{"formula": "orthorhombic molybdenum platinum silicide (MoPt₂Si₃)", "sg": "Pmc2₁", "xc": "r²SCAN", "density of states at the Fermi level [per eV per atom]": 0.18}